DFT results

Calculations on Pt2CdZn (I4/mmm, no. 139) with r2SCAN meta-GGA yield a density of 15.06 g/cm3, an energy of cohesion of 3.94 eV atom⁻¹ and a density of states at the Fermi level of 0.243 per eV per atom. Calculations on a free-standing 2D crystal of hexagonal graphite (C) (2-layer) with DFT-LDA yield a cleaving energy of 0.14 J/m^2. With DFT (PBEsol), we obtain for Ta3VSe10 (P-4, no. 81) a volume of 25.3 Å^3/atom. With r2SCAN meta-GGA, we obtain for KNiHg8 (Fm-3m, no. 225) a net spin moment of 0.00 Bohr magnetons per atom.